[r2SCAN meta-GGA] Sc2Mg2Cu (I4/mmm): formation energy relative to the convex hull = 0.0 meV per atom, cohesive energy E_c = 3.21 eV per atom, electronic DOS g(E_F) = 0.51 per eV per atom, bare electronic specific heat coefficient γ = 6.05 mJ/(mol K²), density = 3.24 g/cm^3
[PBEsol+DMFT] HfZrVS6 (R3): coefficient of the T-linear term in the electronic heat capacity = 53.154 mJ/(mol K²)